Calculated properties

1. MgAlCr2O6 (R3): PBE volume of the conventional unit cell (hexagonal axes) 287.1 Å³, number of atoms in the cell 30
2. trigonal Au2LaP2Sr (P-3m1): HSE06 volume of the conventional unit cell (Z = 1) 136.5 Å³
3. monoclinic O8Si3Sn (C2): PET-OMat-S (machine-learned potential) volume of the conventional unit cell (24 atoms) 390.0 Å³
4. rhombohedral AgO2Rb3 (R-3c): PBE volume of the conventional unit cell (hexagonal axes, Z = 6) 943.9 Å³
5. tetragonal CaTe2U (P4/mmm): PBE volume of the conventional unit cell (4 atoms) 112.0 Å³
6. Sr2CaSnSe2S2 (Cm): r2SCAN+rVV10 volume of the conventional unit cell 435.8 Å³, number of formula units Z 2, volume per atom 27.24 Å³
7. CsCl-type LuPd (Pm-3m): r²SCAN volume of the conventional unit cell 39.86 Å³, number of atoms in the cell 2
8. monoclinic N5Nb2Ta (C2/m): r2SCANh volume of the conventional unit cell 412.5 Å³, number of atoms in the cell 32
9. tetragonal Ag4MoTe4 (I-42m): PBEsol volume of the conventional unit cell 504.0 Å³, number of formula units Z 2
10. NbAsO5 (Cc): SevenNet-l3i5 (machine-learned potential) volume of the conventional unit cell (Z = 4) 353.5 Å³, volume per atom 12.63 Å³
11. MnMoCl4 (P422): r2SCAN+U volume of the conventional unit cell 331.7 Å³, number of atoms in the cell 12
12. monoclinic PdTaTe4 (Cm): rev-vdW-DF2 volume of the conventional unit cell (Z = 2) 313.2 Å³
13. orthorhombic Cd2GeN4Sn (Pmn2_1): r²SCAN volume of the conventional unit cell 228.6 Å³, number of atoms in the cell 16
14. triclinic Al8Be8CoN24Si7 (P1): PBE0 volume of the conventional unit cell 434.4 Å³, number of formula units Z 1
15. hexagonal Cu3Ni2Sr (P6/mmm): BLYP volume of the conventional unit cell 97.26 Å³, number of formula units Z 1
16. zinc-blende manganese telluride: HSE06 (remark: not the ground state) volume of the conventional unit cell (Z = 4) 264.5 Å³, volume per atom 33.06 Å³